First-principles data

| compound | space group | theory | result |
|---|---|---|---|
| Mn2FeGe3 | Cmmm | PET-OMat-S (machine-learned potential) | volume of the conventional unit cell 178.4 Å³; number of atoms in the cell 12 |
| W<sub>3</sub>Ti<sub>3</sub>Ge<sub>2</sub>Si | P-62m, no. 189 | rMS-RPBEl | unit-cell volume (Z = 1) 138.5 Å³ |
| Pb<sub>2</sub>CaCl<sub>6</sub> | C2/m, no. 12 | rVV10 | volume of the conventional unit cell (18 atoms) 527.9 Å³; volume per atom 29.33 Å³ |
| Au<sub>2</sub>Gd | Fddd, no. 70 | r²SCAN | volume of the conventional unit cell (24 atoms) 526.3 Å³ |
| Si<sub>2</sub>CGe | Pmn2<sub>1</sub>, no. 31 | GFN1-xTB (tight binding) | conventional cell volume 136.1 Å³; number of atoms in the cell 8 |
| TaYO<sub>4</sub> | P-4m2, no. 115 | PBEsol | unit cell volume (Z = 1) 67.12 Å³ |
| Bi<sub>2</sub>BaO<sub>4</sub> | Cmcm, no. 63 | MACE-MPA-0 (machine-learned potential) | volume of the unit cell 502.8 Å³; number of formula units Z 4 |
| MoAsP | Pmn2<sub>1</sub>, no. 31 | TM | conventional cell volume (6 atoms) 103.3 Å³ |
| ZrHfC | R3m, no. 160 | LDA | unit cell volume (hexagonal axes, Z = 3) 143.5 Å³ |
| CaN<sub>2</sub> | I4/mmm, no. 139 | r²SCAN | unit cell volume (6 atoms) 77.40 Å³ |
| Hg<sub>2</sub>CdSe<sub>3</sub> | P3m1, no. 156 | PBE | volume of the conventional unit cell 183.0 Å³; number of formula units Z 1 |
| Ba3SrNb2O9 | P63/m | r²SCAN | conventional cell volume 495.6 Å³; number of atoms in the cell 30 |